Simulation summary

MnPO4 (C2/c)
functional: r2SCAN+U
Curie temperature: 37 K
mean field temperature: 46 K
Curie Weiss temperature: 46 K
magnon bandwidth: 10 meV
spin wave stiffness: 22 meV Å²
exchange stiffness: 0.53 pJ/m
experiment: MnPO4 (phase not stated): Curie-Weiss temperature = -53 K

K$_{3}$Be$_{2}$F$_{8}$ (#166)
functional: r2SCAN
Curie temperature: 35 K
mean field temperature: 94 K
Curie Weiss temperature: 93 K
magnon bandwidth: 648 meV

Ba4Ru3O10 (I4/mmm)
functional: r2SCAN
Curie temperature: 301 K
mean field temperature: 638 K
Curie Weiss temperature: 638 K
magnon bandwidth: 487 meV

CaNi(SeO4)2 (R-3)
functional: r2SCAN+U
Curie temperature: 2.5 K
mean field temperature: 4.0 K
Curie Weiss temperature: 4.0 K
magnon bandwidth: 1.6 meV
spin wave stiffness: 2.9 meV Å²
exchange stiffness: 0.02 pJ/m

K$_{4}$NaMg$_{3}$F$_{12}$ (#229)
functional: r2SCAN
Curie temperature: 41 K
mean field temperature: 58 K
Curie Weiss temperature: 54 K
magnon bandwidth: 617 meV

Sc$_{5}$MgAl$_{3}$ (#193)
functional: r2SCAN
Curie temperature: 44 K
mean field temperature: 67 K
Curie Weiss temperature: 65 K
magnon bandwidth: 231 meV

TlCrVCl$_{6}$ (#163)
functional: r2SCAN+U+rVV10
Curie temperature: 34 K
mean field temperature: 92 K
Curie Weiss temperature: 92 K
magnon bandwidth: 32 meV

Sc$_{6}$Ga$_{2}$C (#225)
functional: r2SCAN
Curie temperature: 48 K
mean field temperature: 62 K
Curie Weiss temperature: 59 K
magnon bandwidth: 310 meV

W$_{2}$NI$_{8}$ (#2)
functional: r2SCAN
Curie temperature: 65 K
mean field temperature: 393 K
Curie Weiss temperature: 393 K
magnon bandwidth: 788 meV